First-principles data

ensemble Monte Carlo (on r2SCAN's valleys corrected by HSE06) gives tetragonal SiS2 in I-42d (bands: hse06, direction: fastest, kelvin: 300, field: 20, length: 50) a Monte Carlo electron mobility along the field of 210 cm²/Vs.